{"formula": "MgBe2ZnSe2S2", "sg": "P2, #3", "xc": "PBEsol+U", "mh* (harmonic average over directions) [m_0]": 0.478, "G_VRH [GPa]": 34.04, "polycrystalline Young's modulus (Hill) [GPa]": 88.32, "highest Γ-point phonon frequency of the simulation cell [cm-1]": 537.0, "mixing enthalpy with respect to P-42m MgBe2ZnSe4 and P-42m MgBe2ZnS4 [meV per atom]": 10.36, "VRH Poisson's ratio": 0.297}
{"formula": "AgCuHgSnS4", "sg": "I-4, #82", "case": "+1.5% biaxial strain in the (100) plane, other dimensions held", "xc": "MACE-MPA-0 (machine-learned potential)", "strain energy per atom [meV per atom]": 3.546, "average in-plane stress (σxx + σyy)/2 (tensile > 0) [GPa]": 1.553}